First-principles data

Within r2SCAN with the gap of HSE06, with independent particles, Na2WO4 (Fd-3m) is found to have an extinction coefficient κ of the film at a wavelength of 532 nm of 0.00 and an index of refraction of the film at 532 nm of 1.83.